Calculations on Li2CuPuCl8 in P-1 with r²SCAN+rVV10 yield an E above hull of 60 meV/atom, a cohesive energy per atom of 3.54 eV per atom, a density ρ of 3.65 g/cm^3 and a formation energy with SOC of -1.754 eV per atom. With r2SCAN, we obtain for GdAuOS in P222_1 an E above hull of 84 meV/atom, a cohesive energy per atom of 5.41 eV per atom, a density ρ of 7.64 g/cm^3 and a formation energy with SOC of -2.088 eV per atom. With r²SCAN+U, we obtain for NaCd2PuO6 in R3 an E above hull of 86 meV/atom and a density ρ of 7.09 g/cm^3. With r2SCAN, we obtain for RbTlPb2F6 in Amm2 an E above hull of 33 meV/atom, a cohesive energy per atom of 3.84 eV per atom, a density ρ of 6.57 g/cm^3 and a formation energy with SOC of -2.376 eV per atom. Calculations on Rb3Cu2HgF9 in C2 with r²SCAN+U yield an E above hull of 10 meV/atom, a density ρ of 5.45 g/cm^3 and a formation energy with SOC of -2.319 eV per atom. With r²SCAN+rVV10, we obtain for FrSbO3 in R-3 an E above hull of 0.0 meV/atom, a density ρ of 6.07 g/cm^3 and a formation energy with SOC of -1.723 eV per atom. With r2SCAN, we obtain for FrCuCoS2 in I-4m2 an E above hull of 1 meV/atom, a density ρ of 5.98 g/cm^3 and a formation energy with SOC of -0.727 eV per atom. With r²SCAN+rVV10, we obtain for BaMgSnAs2 in Cmc2_1 an E above hull of 59 meV/atom, a cohesive energy per atom of 3.57 eV per atom, a density ρ of 4.78 g/cm^3 and a formation energy with SOC of -0.848 eV per atom. With r2SCAN, we obtain for Na3LiSn2O6 in C2/m an E above hull of 0.0 meV/atom, a cohesive energy per atom of 4.33 eV per atom, a density ρ of 4.94 g/cm^3 and a formation energy with SOC of -1.963 eV per atom. Calculations on K2ScPuS4 in P2/m with r²SCAN+rVV10 yield an E above hull of 20 meV/atom, a cohesive energy per atom of 4.75 eV per atom, a density ρ of 4.15 g/cm^3 and a formation energy with SOC of -1.987 eV per atom. With r²SCAN+rVV10, we obtain for C36H30Cl4O2P2Ti in P-1 an E above hull of 142 meV/atom, a cohesive energy per atom of 5.15 eV per atom and a density ρ of 1.49 g/cm^3. With r²SCAN+rVV10, we obtain for Cs2CeAs2O6 in C2/m an E above hull of 55 meV/atom, a cohesive energy per atom of 4.84 eV per atom and a density ρ of 4.77 g/cm^3. Calculations on CsIrP4O12 in P21 with r2SCAN yield an E above hull of 0.0 meV/atom, a cohesive energy per atom of 5.17 eV per atom, a density ρ of 4.12 g/cm^3 and a formation energy with SOC of -2.096 eV per atom. Calculations on Li2HfS3 in C2/c with r2SCAN yield an E above hull of 22 meV/atom, a cohesive energy per atom of 4.78 eV per atom, a density ρ of 4.55 g/cm^3 and a formation energy with SOC of -1.715 eV per atom. In experiments on Ho(IO3)3 (phase not stated), the density is 5.92 g/cm³ (calculated X-ray density) and the formation enthalpy is -330 kcal/mol (298 K). With r2SCAN, we obtain for Ho(IO3)3 in P21/c (remark: 4f levels left out) an E above hull of 0.0 meV/atom, a density ρ of 5.82 g/cm^3 and a formation energy with SOC of -1.057 eV per atom. Calculations on Ag2FeNpO6 in C2/m with r²SCAN+U yield an E above hull of 82 meV/atom and a density ρ of 8.15 g/cm^3.